Computed values

Task: estimate the PBEsol result for CdMg$_{2}$CaO$_{4}$ (Cmmm).
Answer: unit cell volume (Z = 2) 185.5 Å³

Task: estimate the r2SCAN result for GaAlN2 (P3m1).
Answer: unit cell volume 87.13 Å³, number of formula units Z 2 and volume per atom 10.89 Å³